orthorhombic Sc$_2$Fe$_2$Ga (Immm, no. 71) was studied in r2SCAN meta-GGA, where its number of 3d electrons per scandium atom in filled states equals 1.9, its DOS-weighted average of E − E$_F$ over occupied Sc 3d states equals -1.76 eV, its number of 3d electrons per iron atom in filled states equals 6.8, its DOS-weighted average of E − E$_F$ over occupied Fe 3d states equals -2.16 eV, its number of 4s electrons per gallium atom in filled states equals 1.3 and its DOS-weighted average of E − E$_F$ over occupied Ga 4s states equals -7.03 eV. Within r2SCAN meta-GGA, Fe5Co6Zn (Immm) is found to have a number of 3d electrons per iron atom in filled states of 6.7, a DOS-weighted average of E − E$_F$ over occupied Fe 3d states of -3.17 eV, a number of 3d electrons per cobalt atom in filled states of 7.8, a DOS-weighted average of E − E$_F$ over occupied Co 3d states of -2.43 eV, a number of 3d electrons per zinc atom in filled states of 10 and a DOS-weighted average of E − E$_F$ over occupied Zn 3d states of -7.29 eV. monoclinic HfPd$_2$Au$_4$ (C2/m, no. 12) was studied in r2SCAN meta-GGA, where its number of 5d electrons per hafnium atom in filled states equals 2.9, its DOS-weighted average of E − E$_F$ over occupied Hf 5d states equals -3.28 eV, its number of 4d electrons per palladium atom in filled states equals 9.4, its DOS-weighted average of E − E$_F$ over occupied Pd 4d states equals -2.70 eV, its number of 5d electrons per gold atom in filled states equals 9.7 and its DOS-weighted average of E − E$_F$ over occupied Au 5d states equals -4.61 eV. cubic NaBa$_4$Sb$_3$O$_{12}$ (Im-3m, no. 229) was studied in r2SCAN meta-GGA, where its number of 5p electrons per barium atom in filled states equals 5.9, its occupied Ba 5p band centre relative to the VBM equals -10.31 eV, its number of 5s electrons per antimony atom in filled states equals 0.7, its occupied Sb 5s band centre relative to the VBM equals -7.65 eV, its number of 5p electrons per antimony atom in filled states equals 1.1 and its occupied Sb 5p band centre relative to the VBM equals -4.36 eV. Within r²SCAN+U, monoclinic Rb$_3$Co$_2$PaO$_6$ (C2/m, no. 12) is found to have a number of 5f electrons per protactinium atom in filled states of 1.6, an occupied Pa 5f band centre relative to the VBM of -1.95 eV, a number of 2p electrons per oxygen atom in filled states of 5.0 and an occupied O 2p band centre relative to the VBM of -2.35 eV. hexagonal Ba$_2$Zn$_6$Ga$_3$ (P-62m, no. 189) was studied in r2SCAN meta-GGA, where its number of 4p electrons per gallium atom in filled states equals 3.4 and its DOS-weighted average of E − E$_F$ over occupied Ga 4p states equals -1.99 eV. Within r2SCAN meta-GGA, orthorhombic LaTiTaO$_6$ (Pna2$_1$, no. 33) is found to have a number of 5d electrons per tantalum atom in filled states of 2.3, an occupied Ta 5d band centre relative to the VBM of -3.40 eV, a number of 2p electrons per oxygen atom in filled states of 4.8 and an occupied O 2p band centre relative to the VBM of -1.99 eV. Within r2SCAN meta-GGA, orthorhombic NiPd$_4$Au (Pmmm, no. 47) is found to have a number of 3d electrons per nickel atom in filled states of 8.6, a DOS-weighted average of E − E$_F$ over occupied Ni 3d states of -2.29 eV, a number of 4d electrons per palladium atom in filled states of 9.4, a DOS-weighted average of E − E$_F$ over occupied Pd 4d states of -2.48 eV, a number of 5d electrons per gold atom in filled states of 9.7 and a DOS-weighted average of E − E$_F$ over occupied Au 5d states of -4.12 eV. monoclinic Ba$_3$Ag$_2$Ga$_2$ (C2/m, no. 12) was studied in r2SCAN meta-GGA, where its number of 4p electrons per gallium atom in filled states equals 2.8 and its DOS-weighted average of E − E$_F$ over occupied Ga 4p states equals -2.06 eV. Within r2SCAN meta-GGA, tetragonal Pt$_5$AlP (P4/mmm, no. 123) is found to have a number of 5d electrons per platinum atom in filled states of 8.9, a DOS-weighted average of E − E$_F$ over occupied Pt 5d states of -3.97 eV, a number of 3p electrons per aluminum atom in filled states of 2.1, a DOS-weighted average of E − E$_F$ over occupied Al 3p states of -5.28 eV, a number of 3p electrons per phosphorus atom in filled states of 3.5 and a DOS-weighted average of E − E$_F$ over occupied P 3p states of -6.50 eV. Within r2SCAN meta-GGA, orthorhombic CaPdAg$_2$ (Cmcm, no. 63) is found to have a number of 4d electrons per palladium atom in filled states of 9.7, a DOS-weighted average of E − E$_F$ over occupied Pd 4d states of -2.54 eV, a number of 4d electrons per silver atom in filled states of 9.9 and a DOS-weighted average of E − E$_F$ over occupied Ag 4d states of -4.78 eV. tetragonal SnAs (I4mm, no. 107) was studied in r²SCAN+rVV10, where its number of 5s electrons per tin atom in filled states equals 1.5, its DOS-weighted average of E − E$_F$ over occupied Sn 5s states equals -6.98 eV, its number of 5p electrons per tin atom in filled states equals 2.1, its number of 4s electrons per arsenic atom in filled states equals 1.7, its DOS-weighted average of E − E$_F$ over occupied As 4s states equals -10.98 eV and its number of 4p electrons per arsenic atom in filled states equals 3.6. Within r²SCAN+rVV10, orthorhombic B$_3$N$_3$H$_3$Br$_3$ (Pnma, no. 62) is found to have a number of 2p electrons per boron atom in filled states of 1.4, an occupied B 2p band centre relative to the VBM of -3.63 eV, a number of 2p electrons per nitrogen atom in filled states of 4.2, an occupied N 2p band centre relative to the VBM of -4.35 eV, a number of 1s electrons per hydrogen atom in filled states of 0.5 and an occupied H 1s band centre relative to the VBM of -6.10 eV. Within r2SCAN meta-GGA, ScNi5In7 (Imm2) is found to have a number of 5p electrons per indium atom in filled states of 2.3 and a DOS-weighted average of E − E$_F$ over occupied In 5p states of -3.72 eV. monoclinic Ba$_2$Ti$_3$Nb$_4$O$_{18}$ (P2$_1$/c, no. 14) was studied in r2SCAN meta-GGA, where its number of 2p electrons per oxygen atom in filled states equals 4.9 and its occupied O 2p band centre relative to the VBM equals -2.01 eV. Y2Ni5C3 (P4/mbm) was studied in r2SCAN meta-GGA, where its number of 4d electrons per yttrium atom in filled states equals 2.0, its DOS-weighted average of E − E$_F$ over occupied Y 4d states equals -2.86 eV, its number of 3d electrons per nickel atom in filled states equals 8.7, its DOS-weighted average of E − E$_F$ over occupied Ni 3d states equals -2.21 eV, its number of 2p electrons per carbon atom in filled states equals 3.5 and its DOS-weighted average of E − E$_F$ over occupied C 2p states equals -5.46 eV. Within r2SCAN meta-GGA, hexagonal NdVGe$_3$ (P6$_3$/mmc, no. 194) is found to have a number of 5d electrons per neodymium atom in filled states of 2.2, a DOS-weighted average of E − E$_F$ over occupied Nd 5d states of -3.36 eV, a number of 3d electrons per vanadium atom in filled states of 4.0, a DOS-weighted average of E − E$_F$ over occupied V 3d states of -1.64 eV, a number of 4s electrons per germanium atom in filled states of 1.4 and a DOS-weighted average of E − E$_F$ over occupied Ge 4s states of -8.87 eV. orthorhombic CaFe$_2$Ga (Pmma, no. 51) was studied in r2SCAN meta-GGA, where its number of 3d electrons per iron atom in filled states equals 6.8, its DOS-weighted average of E − E$_F$ over occupied Fe 3d states equals -2.37 eV, its number of 4s electrons per gallium atom in filled states equals 1.5, its DOS-weighted average of E − E$_F$ over occupied Ga 4s states equals -6.31 eV, its number of 4p electrons per gallium atom in filled states equals 2.8 and its DOS-weighted average of E − E$_F$ over occupied Ga 4p states equals -2.16 eV. triclinic Ni$_3$Se$_4$ (P-1, no. 2) was studied in r2SCAN meta-GGA, where its number of 3d electrons per nickel atom in filled states equals 8.6, its DOS-weighted average of E − E$_F$ over occupied Ni 3d states equals -2.52 eV, its number of 4p electrons per selenium atom in filled states equals 4.5 and its DOS-weighted average of E − E$_F$ over occupied Se 4p states equals -3.92 eV. Mn3C2 (Pnma) was studied in r2SCAN meta-GGA, where its number of 3d electrons per manganese atom in filled states equals 5.6, its DOS-weighted average of E − E$_F$ over occupied Mn 3d states equals -2.99 eV, its number of 2p electrons per carbon atom in filled states equals 3.5 and its DOS-weighted average of E − E$_F$ over occupied C 2p states equals -4.77 eV. cubic PrPt$_2$ (Fd-3m, no. 227) was studied in r2SCAN meta-GGA, where its number of 5d electrons per praseodymium atom in filled states equals 2.2, its DOS-weighted average of E − E$_F$ over occupied Pr 5d states equals -3.21 eV, its number of 5d electrons per platinum atom in filled states equals 8.9 and its DOS-weighted average of E − E$_F$ over occupied Pt 5d states equals -3.54 eV. Within r2SCAN meta-GGA, trigonal PbCu$_2$SiS$_4$ (P3$_2$21, no. 154) is found to have a number of 6s electrons per lead atom in filled states of 2.0, an occupied Pb 6s band centre relative to the VBM of -7.94 eV, a number of 6p electrons per lead atom in filled states of 1.4, a number of 3d electrons per copper atom in filled states of 9.8, an occupied Cu 3d band centre relative to the VBM of -1.73 eV and a number of 3p electrons per silicon atom in filled states of 2.2. Hf2S3 (R-3) was studied in r2SCAN meta-GGA, where its number of 5d electrons per hafnium atom in filled states equals 2.9, its number of 3p electrons per sulfur atom in filled states equals 4.6 and its DOS-weighted average of E − E$_F$ over occupied S 3p states equals -4.84 eV. Within r2SCAN meta-GGA, Li2SbSe3 (C2/m) is found to have a number of 5s electrons per antimony atom in filled states of 1.7, a DOS-weighted average of E − E$_F$ over occupied Sb 5s states of -9.04 eV, a number of 5p electrons per antimony atom in filled states of 2.5, a number of 4p electrons per selenium atom in filled states of 4.8 and a DOS-weighted average of E − E$_F$ over occupied Se 4p states of -2.40 eV.